## KSO2Br (Pmmn), Mn_S
the study of a defect (r2SCAN+rVV10, along one configuration coordinate) results
width of the defect's emission band at half its height, at 300 K: 0.63 eV
defect's Huang-Rhys factor: 25.6